r²SCAN run on CoPTe [P2_13, #198] (remark: doubtful) finished: bulk modulus = 116 GPa
r²SCAN run on CaBaSi [Pnma, #62] finished: formation energy = -0.5 eV per atom
Boltzmann equation in r2SCAN+rVV10, with Hg's mass set to 114.8 run on InHgAsSe [R3m, #160], temperature: 300, mass of: Hg, mass: 114.8 finished: mean width of the phonons, as a share of their frequency, at 300 K by the Boltzmann equation in r2SCAN, with one element's mass changed = 5.70 %, share of the lattice thermal conductivity that is tunnelling between modes at 300 K by the Boltzmann equation in r2SCAN, with one element's mass changed = 5.00 %, share of the heat-carrying phonons' scattering that is by four-phonon collisions at 300 K by the Boltzmann equation in r2SCAN, with one element's mass changed = 41.0 %, free path beyond which half of the heat is carried at 300 K by the Boltzmann equation in r2SCAN, with one element's mass changed = 12.9 nm
r2SCAN+rVV10 run on OsRbH2Cl8 [P-1, #2] finished: energy above hull = 10 meV/atom, cohesive energy = 3.03 eV/atom, density = 3.34 g/cm³, formation energy with spin-orbit coupling = -0.983 eV/atom
r²SCAN run on ordered Na0.5Li0.5NbSe2 [P-3m1, #164] finished: rms displacement along one axis at 298 K (Na) = 0.116 Å, rms displacement along one axis at 298 K (Li) = 0.140 Å, rms displacement along one axis at 298 K (Nb) = 0.068 Å, rms displacement along one axis at 298 K (Se) = 0.076 Å
r²SCAN run on RuPdIn2 [P4/mmm] finished: field gradient Vzz (Ru) = 2.06 ×10²¹ V/m², field gradient's asymmetry (Ru) = 0.00, quadrupole coupling size (Ru) = 23.0 MHz, highest NQR line (Ru) = 6.89 MHz, field gradient Vzz (Pd) = -4.20 ×10²¹ V/m², field gradient's asymmetry (Pd) = 0.00
HSE06 run on chalcopyrite GaAgS2, under uniaxial strain of -0.75% in the [001] direction finished: computed smallest direct gap = 2.244 eV, energy relative to the unstrained cell = 0.130 meV/atom, uniaxial stress, positive in tension = -0.257 GPa [lab value: unstrained GaAgS2 (chalcopyrite, I-42d): band gap = 2.55 eV]
r2SCAN+rVV10 run on NpCa2Cs3Se6 [C2/m, #12] finished: mean Bader basin volume (Cs) = 37.3 Å³, mean Bader basin volume (Ca) = 14.3 Å³, mean Bader basin volume (Np) = 19.7 Å³, mean Bader basin volume (Se) = 38.5 Å³
r²SCAN run on Ir6RhCo [P4/mmm, #123] finished: bulk modulus = 337 GPa
r²SCAN run on Bi2P4O13 [C2/c, #15] finished: electronic permittivity = 3.10, ionic permittivity = 10.4, refractive index = 1.76, birefringence = 0.063, reflectance below the gap = 0.076, electronic polarisability = 26.1 Å³ per formula unit
r²SCAN run on RhLa5Si2 [Pnma, #62] finished: formation energy = -0.7 eV per atom
rMS-RPBEl run on Zn5AuNi6 [P2/m, #10], V_Zn^0 (next to 8 Ni and 4 Zn), pure-element reservoirs, 24-atom supercell (remark: doubtful: it includes the strain energy of another functional's geometry) finished: formation energy = 2.3 eV
r²SCAN run on TaCu2AgS4 [I-42m, #121] finished: field gradient Vzz (Ta) = -12.3 ×10²¹ V/m², field gradient's asymmetry (Ta) = 0.00, quadrupole coupling size (Ta) = 942 MHz, highest NQR line (Ta) = 202 MHz, field gradient Vzz (S) = -1.49 ×10²¹ V/m², field gradient's asymmetry (S) = 0.57
r²SCAN run on In2Zn3F8 [C2/m, #12] finished: electronic permittivity by r2SCAN = 2.89
PBEsol + SOC run on Pt7Cu [Fm-3m] finished: resistivity rise at 300 K = 0.35 % per K, resistivity at 77 K = 2.2 μΩ cm, resistivity of 8nm wire along best of three axes at 300 K = 20 μΩ cm, current weighted mean free path at 300 K = 6.2 nm, Drude lifetime at 300 K = 11 fs, electronic thermal conductivity by Wiedemann Franz at 300 K = 63 W/(m K)
r2SCAN+rVV10 run on SbOF3 [P-1] finished: energy above hull = 33 meV/atom, cohesive energy = 3.81 eV/atom, density = 4.23 g/cm³, formation energy with spin-orbit coupling = -2.138 eV/atom
HSE06 run on ordered MgZn0.5Cd0.5SnO4 [Imm2, #44] finished: formation energy = -1.9 eV per atom
r2SCAN+rVV10 with HSE06 band edges run on perovskite LaLuO3(100) on top of cubic BAs(110) finished: valence offset (film less substrate) = -3.36 eV, conduction offset (film less substrate) = 1.44 eV
HSE06 + SOC run on AlN/In0.1875Al0.5Ga0.3125N on GaN(0001) finished: electron barrier from the first layer into the second = -1.328 eV, computed first layer's gap = 5.080 eV, computed second layer's gap = 3.369 eV
PBEsol run on Al8Ge [I4/mmm, #139] finished: bulk modulus = 80 GPa
rev-vdW-DF2 run on WMoS4 [Pnma] finished: volume = 18 Å³ per atom
r²SCAN run on Au9PtPd2 [P4/mmm, #123] finished: field gradient Vzz (Pd) = 0.03 ×10²¹ V/m²
HSE06 run on KMnPaO5 [C2/c] finished: sizes of the largest moments within atomic spheres (Mn) = 2.42 μB
r²SCAN run on NbPt2Zn [P4/mmm], (100) surface, ending in 2 Pt over NbZn finished: work function = 5.0 eV
r2SCAN+rVV10 run on GaZnCl4 [P-1, #2] finished: energy above hull = 80 meV/atom, cohesive energy = 2.92 eV/atom, density = 2.98 g/cm³
r2SCAN with HSE06 band edges run on TaVO5 [P21/c], O vacancy, site 4e at 0.01 0.52 0.26 (remark: further charges may be stable) finished: unpaired electrons (charge +2) = 0.00, unpaired electrons (charge +1) = 1
r²SCAN run on Ag8Sb5As3S16 [P1, #1] finished: elastic constant (C11) = 59.9 GPa, elastic constant (C12) = 24.2 GPa, elastic constant (C13) = 28.7 GPa, elastic constant (C22) = 79.6 GPa, elastic constant (C23) = 34.0 GPa, elastic constant (C33) = 69.6 GPa
r²SCAN run on Co2Zr2Ge [C2/c, #15] finished: plasma frequency = 2.23 eV, rms Fermi velocity = 1.97 ×10⁵ m/s, resistivity times mean free path = 21.2 ×10⁻¹⁶ Ω m², lowest plasma frequency = 1.97 eV, highest plasma frequency = 2.59 eV, resistivity times mean free path along best axis = 16.9 ×10⁻¹⁶ Ω m²
HSE06 + SOC run on BeGeSb2 [I-42d, #122] finished: undoped Seebeck coefficient with scattering by density of states (300 K) = 222 μV/K, undoped Seebeck coefficient with scattering by density of states (600 K) = 90 μV/K, undoped Seebeck coefficient with scattering by density of states (900 K) = 66 μV/K
r²SCAN run on ErRh2Ge2 [I4/mmm] finished: states at the Fermi level per eV per atom of its element (Er 5d) = 0.68, states at the Fermi level per eV per atom of its element (Rh 4d) = 0.49, states at the Fermi level per eV per atom of its element (Ge 4s) = 0.023, states at the Fermi level per eV per atom of its element (Ge 4p) = 0.25
r²SCAN run on ZnMg23Y6 [Fm-3m, #225] finished: plasma frequency = 2.63 eV, rms Fermi velocity = 3.34 ×10⁵ m/s, resistivity times mean free path = 25.8 ×10⁻¹⁶ Ω m²
r²SCAN run on Ti2S [Pnnm, #58] finished: bulk modulus = 157 GPa